Computed values

## monoclinic La₄PAsSb₂ (#10)
DFT-HSE06 results
computed energy band gap: 0.00 eV